Q: What does r2SCAN meta-GGA give for V_N^{0} in Mg7SiN6 (Ibam) (remark: unsure)?
A: The total magnetic moment change ΔM upon vacancy formation is 0.00 μB.